Calculated properties

orthorhombic YInTe3(010) (Cmc21, no. 36), slab: large; the study of adsorption in HSE06 (starting from r2SCAN+rVV10's structures); adsorption energy of CO by HSE06: 0.01 eV
monoclinic AgBi2O2(PO4) (P21, no. 4), (10-1) surface, slab: large; the study of adsorption in HSE06 (starting from r2SCAN+rVV10's structures); adsorption energy of CO by HSE06: -0.75 eV